Calculated properties

DFT (PBE) gives Dy5Ge3As (P6_3/mcm, #193) a unit cell volume of 436.3 Å³ and a number of atoms in the cell of 18.
r2SCAN+rVV10 gives Ag2CdGeTe3Se (Cm, #8) a unit cell volume (Z = 2) of 481.1 Å³.
r2SCAN meta-GGA gives ScCu4Ga2 (R-3m, #166) a cell volume V (hexagonal axes, 21 atoms) of 302.4 Å³.
r2SCAN meta-GGA gives Zr4Be2Ge6TeS (P4mm) a cell volume of 248.5 Å³ and a number of atoms in the cell of 14.
r2SCAN+D4+SOC predicts that MgSb2F8 (C2/m) has a volume of the conventional unit cell of 311.0 Å³ and a number of formula units Z of 2.
DFT (PBEsol) predicts that AgCuSnBi (P3m1, #156) has a conventional cell volume (4 atoms) of 86.77 Å³ and a volume per atom of 21.69 Å³.
DFT-LDA gives HfWSi (P3m1) a unit-cell volume (Z = 1) of 50.94 Å³ and a volume per atom of 16.98 Å³.
r2SCAN meta-GGA gives BaZn2N2 (I4_1/amd, #141) a unit cell volume (Z = 4) of 366.0 Å³.
r2SCAN meta-GGA predicts that K2CO3 (P6_3/mmc, #194) has a cell volume of 194.8 Å³, a number of formula units Z of 2 and a volume per atom of 16.23 Å³.
PET-OMat-S (machine-learned potential) gives TiGeO4 (Cmmm, #65) a unit cell volume (12 atoms) of 123.2 Å³.
vdW-DF-cx gives WRu2Zn (Fm-3m, #225) a unit-cell volume of 223.3 Å³ and a number of atoms in the cell of 16.
DFT (PBE) gives cubic diamond (C) a volume of the conventional unit cell of 45.66 Å³, a number of atoms in the cell of 8 and a volume per atom of 5.707 Å³.
PBE+D4 gives In4TeSeS2 (R3m, #160) a volume of the unit cell (hexagonal axes) of 697.2 Å³ and a number of formula units Z of 3.
r2SCAN meta-GGA gives FeMo3S4 (P-1) a volume of the unit cell (Z = 2) of 272.0 Å³.
r2SCAN meta-GGA predicts that Ba12AlZn2 (I4/m, #87) has a cell volume of 1548 Å³, a number of formula units Z of 2 and a volume per atom of 51.61 Å³.
vdW-DF3-opt2 gives Pb2HgSnTe4 (P4mm, #99) a unit cell volume (Z = 1) of 258.4 Å³.
HSE06 hybrid DFT gives Cd4SnS5 (I4/mmm, #139) a cell volume (20 atoms) of 422.1 Å³.
r2SCAN meta-GGA predicts that Ba6Mn2N6O (R-3, #148) has a conventional cell volume (hexagonal axes) of 940.4 Å³, a number of atoms in the cell of 45 and a volume per atom of 20.90 Å³.
DFT (PBEsol) gives Y2Sb (P4/nmm, #129) a volume of the unit cell of 163.2 Å³ and a number of atoms in the cell of 6.
SG4 predicts that ScTiN2 (R-3m, #166) has a volume of the unit cell (hexagonal axes) of 121.2 Å³ and a number of formula units Z of 3.
r2SCAN meta-GGA gives V3N2 (R-3c, #167) a volume of the unit cell (hexagonal axes) of 291.3 Å³ and a number of formula units Z of 6.
HSE06 hybrid DFT gives Ti2ZnSi (P4/mmm, #123) a cell volume V of 59.24 Å³ and a number of atoms in the cell of 4.
DFT (PBEsol) predicts that Ni3AuIn2 (I4mm) has a volume of the conventional unit cell of 187.2 Å³ and a number of formula units Z of 2.
CHGNet 0.3.0 (machine-learned potential) predicts that Ge3Si5 (Amm2, #38) has a unit cell volume (16 atoms) of 345.6 Å³.
r2SCAN+rVV10 predicts that (OF2)(PF5) (P-1, #2) has a unit cell volume of 467.3 Å³, a number of atoms in the cell of 36 and a volume per atom of 12.98 Å³.
DFT-LDA predicts that S (Pmma, #51) has a unit cell volume (4 atoms) of 67.96 Å³.
DFT (PBEsol) gives ZrNb4AlN6 (P3m1, #156) a volume of the unit cell (12 atoms) of 124.8 Å³ and a volume per atom of 10.40 Å³.
DFT (PBEsol) predicts that Ni3GeSi2 (P2_1/m, #11) has a cell volume V (Z = 2) of 141.9 Å³.
optB88-vdW gives Sr2PtAl (R3m, #160) a conventional cell volume (hexagonal axes, 12 atoms) of 403.1 Å³ and a volume per atom of 33.59 Å³.
r2SCAN meta-GGA predicts that Ni3Al4Si3 (Im-3m, #229) has a unit-cell volume (40 atoms) of 552.0 Å³.
r2SCAN meta-GGA gives Al5RhPt2 (P3m1, #156) a unit cell volume (8 atoms) of 121.1 Å³.
r2SCAN+rVV10 gives Sc3PS3 (Pm-3m, #221) a volume of the unit cell of 139.6 Å³ and a number of formula units Z of 1.